Calculated properties

orthorhombic Pd-Cu compound Pd13Cu3 [Amm2, no. 38]; r²SCAN; PDOS(E_F) of palladium 4d orbitals per eV per atom of Pd: 1.36; PDOS(E_F) of copper 3d orbitals per eV per atom of Cu: 0.42
tetragonal ytterbium manganese germanide (YbMn2Ge2) [I4/mmm, no. 139]; r²SCAN; PDOS(E_F) of ytterbium 5d orbitals per eV per atom of Yb: 0.18; PDOS(E_F) of ytterbium 4f orbitals per eV per atom of Yb: 0.76; PDOS(E_F) of manganese 3d orbitals per eV per atom of Mn: 0.48; PDOS(E_F) of germanium 4s orbitals per eV per atom of Ge: 0.023; PDOS(E_F) of germanium 4p orbitals per eV per atom of Ge: 0.15
Sr6PtAu2 [Pnnm]; r²SCAN; PDOS(E_F) of strontium 4d orbitals per eV per atom of Sr: 0.33; PDOS(E_F) of platinum 5d orbitals per eV per atom of Pt: 0.031; PDOS(E_F) of gold 5d orbitals per eV per atom of Au: 0.010
PuZrN2Te [P21/m]; r²SCAN; PDOS(E_F) of plutonium 6d orbitals per eV per atom of Pu: 0.013; PDOS(E_F) of plutonium 5f orbitals per eV per atom of Pu: 0.39; PDOS(E_F) of zirconium 4d orbitals per eV per atom of Zr: 0.015; PDOS(E_F) of nitrogen 2p orbitals per eV per atom of N: 0.008; PDOS(E_F) of tellurium 5s orbitals per eV per atom of Te: 0.001; PDOS(E_F) of tellurium 5p orbitals per eV per atom of Te: 0.054
orthorhombic calcium platinum germanide (Ca4PtGe3) [Pmm2, no. 25]; r²SCAN; PDOS(E_F) of calcium 3d orbitals per eV per atom of Ca: 0.42; PDOS(E_F) of platinum 5d orbitals per eV per atom of Pt: 0.27; PDOS(E_F) of germanium 4s orbitals per eV per atom of Ge: 0.036; PDOS(E_F) of germanium 4p orbitals per eV per atom of Ge: 0.42
Sr2Cu3As4 [P-4m2]; r²SCAN; PDOS(E_F) of strontium 4d orbitals per eV per atom of Sr: 0.086; PDOS(E_F) of copper 3d orbitals per eV per atom of Cu: 0.086; PDOS(E_F) of arsenic 4s orbitals per eV per atom of As: 0.018; PDOS(E_F) of arsenic 4p orbitals per eV per atom of As: 0.26
tetragonal Ti-In compound Ti2In5 [P4/mbm, no. 127]; r²SCAN; PDOS(E_F) of titanium 3d orbitals per eV per atom of Ti: 0.75; PDOS(E_F) of indium 5s orbitals per eV per atom of In: 0.032; PDOS(E_F) of indium 5p orbitals per eV per atom of In: 0.17
La4BiAsTe2 [P2/m]; r2SCAN+rVV10; PDOS(E_F) of tellurium 5s orbitals per eV per atom of Te: 0.003; PDOS(E_F) of tellurium 5p orbitals per eV per atom of Te: 0.069
Pu2Pt2In [P4/mbm]; r²SCAN; PDOS(E_F) of plutonium 6d orbitals per eV per atom of Pu: 0.45; PDOS(E_F) of plutonium 5f orbitals per eV per atom of Pu: 1.61; PDOS(E_F) of platinum 5d orbitals per eV per atom of Pt: 0.15; PDOS(E_F) of indium 5s orbitals per eV per atom of In: 0.039; PDOS(E_F) of indium 5p orbitals per eV per atom of In: 0.33
Ru2Sn13 [P-1]; r²SCAN; PDOS(E_F) of ruthenium 4d orbitals per eV per atom of Ru: 0.56; PDOS(E_F) of tin 5s orbitals per eV per atom of Sn: 0.072; PDOS(E_F) of tin 5p orbitals per eV per atom of Sn: 0.28
monoclinic erbium sulfide (Er5S7) [C2/m, no. 12]; r²SCAN; PDOS(E_F) of erbium 5d orbitals per eV per atom of Er: 0.22; PDOS(E_F) of sulfur 3p orbitals per eV per atom of S: 0.020
Hf2Pd9Al [P4/mmm]; r²SCAN; PDOS(E_F) of hafnium 5d orbitals per eV per atom of Hf: 0.29; PDOS(E_F) of palladium 4d orbitals per eV per atom of Pd: 0.12; PDOS(E_F) of aluminum 3p orbitals per eV per atom of Al: 0.13
cubic strontium magnesium nitride (Sr6Mg2N) [Fm-3m, no. 225]; r²SCAN; PDOS(E_F) of strontium 4d orbitals per eV per atom of Sr: 0.81; PDOS(E_F) of nitrogen 2p orbitals per eV per atom of N: 0.042
YPt7Sn2P2 [I4/mmm]; r²SCAN; PDOS(E_F) of yttrium 4d orbitals per eV per atom of Y: 0.12; PDOS(E_F) of platinum 5d orbitals per eV per atom of Pt: 0.18; PDOS(E_F) of tin 5s orbitals per eV per atom of Sn: 0.082; PDOS(E_F) of tin 5p orbitals per eV per atom of Sn: 0.41; PDOS(E_F) of phosphorus 3p orbitals per eV per atom of P: 0.29
CrRuIr2 [Pmm2]; r²SCAN; PDOS(E_F) of chromium 3d orbitals per eV per atom of Cr: 0.52; PDOS(E_F) of ruthenium 4d orbitals per eV per atom of Ru: 0.58; PDOS(E_F) of iridium 5d orbitals per eV per atom of Ir: 0.44
Ba2Sr6PdAu [Fm-3m]; r²SCAN; PDOS(E_F) of barium 5d orbitals per eV per atom of Ba: 1.10; PDOS(E_F) of strontium 4d orbitals per eV per atom of Sr: 0.51; PDOS(E_F) of palladium 4d orbitals per eV per atom of Pd: 0.045; PDOS(E_F) of gold 5d orbitals per eV per atom of Au: 0.023
MgZnAl3 [P21/m]; r²SCAN; PDOS(E_F) of zinc 3d orbitals per eV per atom of Zn: 0.013; PDOS(E_F) of aluminum 3p orbitals per eV per atom of Al: 0.31
orthorhombic Sr-Pd-Cu compound Sr3Pd3Cu2 [Cmcm, no. 63]; r²SCAN; PDOS(E_F) of strontium 4d orbitals per eV per atom of Sr: 0.45; PDOS(E_F) of palladium 4d orbitals per eV per atom of Pd: 0.15; PDOS(E_F) of copper 3d orbitals per eV per atom of Cu: 0.087
BaRh12P6 [R-3m]; r²SCAN; PDOS(E_F) of barium 5d orbitals per eV per atom of Ba: 0.16; PDOS(E_F) of rhodium 4d orbitals per eV per atom of Rh: 0.70; PDOS(E_F) of phosphorus 3p orbitals per eV per atom of P: 0.16
Ce5Zr2O12 [C2/m]; r2SCAN+U; PDOS(E_F) of cerium 5d orbitals per eV per atom of Ce: 0.020; PDOS(E_F) of cerium 4f orbitals per eV per atom of Ce: 3.08; PDOS(E_F) of zirconium 4d orbitals per eV per atom of Zr: 0.011; PDOS(E_F) of oxygen 2p orbitals per eV per atom of O: 0.031
monoclinic La-Ga compound LaGa3 [C2/m, no. 12]; r²SCAN; PDOS(E_F) of lanthanum 5d orbitals per eV per atom of La: 0.30; PDOS(E_F) of lanthanum 4f orbitals per eV per atom of La: 0.066; PDOS(E_F) of gallium 4s orbitals per eV per atom of Ga: 0.024; PDOS(E_F) of gallium 4p orbitals per eV per atom of Ga: 0.098
tetragonal scandium vanadium rhodium boride (Sc2VRh5B2) [P4/mbm, no. 127]; r²SCAN; PDOS(E_F) of scandium 3d orbitals per eV per atom of Sc: 0.091; PDOS(E_F) of vanadium 3d orbitals per eV per atom of V: 0.35; PDOS(E_F) of rhodium 4d orbitals per eV per atom of Rh: 0.28; PDOS(E_F) of boron 2p orbitals per eV per atom of B: 0.079
CaMn2B6 [Immm]; r²SCAN; PDOS(E_F) of calcium 3d orbitals per eV per atom of Ca: 0.12; PDOS(E_F) of manganese 3d orbitals per eV per atom of Mn: 0.56; PDOS(E_F) of boron 2p orbitals per eV per atom of B: 0.12
hexagonal Nb4SiC2As [P-6m2, no. 187]; r²SCAN; PDOS(E_F) of niobium 4d orbitals per eV per atom of Nb: 0.45; PDOS(E_F) of silicon 3p orbitals per eV per atom of Si: 0.21; PDOS(E_F) of carbon 2p orbitals per eV per atom of C: 0.079; PDOS(E_F) of arsenic 4s orbitals per eV per atom of As: 0.018; PDOS(E_F) of arsenic 4p orbitals per eV per atom of As: 0.12